First-principles data

Y4PdIn12 [#229]
functional: r2SCAN
avg. Bader vol. (Y): 17.9 Å³
avg. Bader vol. (Pd): 21.6 Å³
avg. Bader vol. (In): 26.4 Å³

BaCd2Ti2O7 [#44]
functional: r2SCAN
DOS effective mass md* of the conduction band: 0.74 mₑ
CB effective density of states at room temperature: 1.6e+19 per cm³
energy of the next conduction band above the lowest one: 0.50 eV
hole effective mass mp*: 5.2 mₑ
m*_DOS,h: 12 mₑ
hole effective density of states (Nv) at room temperature: 1.1e+21 per cm³

Hf2GaGe3 [#38]
functional: r2SCAN
occupation n_4s per Ge atom: 1.3
centroid of the occupied Ge 4s PDOS (EF = 0): -8.88 eV
occupation n_4p per Ge atom: 2.7
centroid of the occupied Ge 4p PDOS (EF = 0): -3.61 eV

SnO2-Al2O3-In2O3 glass (molar ratio 62.1:19.3:18.6)
functional: r²SCAN+rVV10
remark: a learned potential made the glass; this method failed its lab check; its conductivities tend to be low
thermal conductivity (Allen-Feldman, 100 K): 0.414 W/m·K
thermal conductivity (Allen-Feldman, 150 K): 0.567 W/m·K
thermal conductivity (Allen-Feldman, 200 K): 0.678 W/m·K
thermal conductivity (Allen-Feldman, 250 K): 0.757 W/m·K
thermal conductivity (Allen-Feldman, 400 K): 0.884 W/m·K
thermal conductivity (Allen-Feldman, 500 K): 0.924 W/m·K

FrCsAgInCl6 [#216]
functional: r²SCAN+rVV10+SOC
volume per atom: 29 Å³/atom

SrLaIr4Ge4 [#123]
functional: r²SCAN-L
density of states N(E) averaged over approximately EF ± 0.4 eV: 0.379 states/eV per atom

Rb2SF4Br2 [I4/mmm], on the lattice of Rb2SeF4Br2
functional: r2SCAN
lowest zone-center optical phonon frequency (negative if imaginary): 35.03 cm⁻¹
ε∞ (isotropic average): 3.228
static refractive index n(0) averaged over directions: 1.797

HfZrPd2Sn2 [Pm]
functional: r2SCAN
occupation n_5s per Sn atom: 1.3
VBM-referenced center of mass of the occupied Sn 5s partial DOS: -7.67 eV
occupation n_5p per Sn atom: 3.1
VBM-referenced center of mass of the occupied Sn 5p partial DOS: -2.55 eV